At the DFT-PBEsol level, Co7NiSi16 [Fm-3m, cubic] shows a magnetic moment of 0.00 μB per formula unit. At the r2SCAN+rVV10 level, Ba2HfS4 [I4/mmm, tetragonal] shows a net magnetic moment of 0.00 μB per formula unit. According to TASK, CuCoP2O7 [C2] (remark: another spin order may be lower) has a total moment μ_tot of 4.00 μB per formula unit. At the DFT (r2SCAN) level, BeCd3 [P63/mmc] shows a net magnetic moment of 0.00 μB per formula unit. At the DFT-PBE level, VNbO4 [Cmmm, orthorhombic] (remark: other calculations of this phase find no net moment) shows a net magnetic moment of 1.82 μB per formula unit. According to DFT (r2SCAN), ThCr2Si2-type LaCo2P2 [I4/mmm] (remark: the magnetic order is undecided) has a net moment per formula unit of 0.00 μB. At the SCAN level, K3MoN3 [Cmcm, orthorhombic] shows a total spin moment of 0.00 μB per formula unit. According to r2SCAN+rVV10, Sr5P2O2 [P42/mbc] has a total magnetization per formula unit of 0.00 μ_B.